Computed values

When NiPtIrTi (space group Pmmm, No. 47) is calculated with r²SCAN, the volume of the unit cell is 54.51 Å³ and the number of atoms in the cell is 4.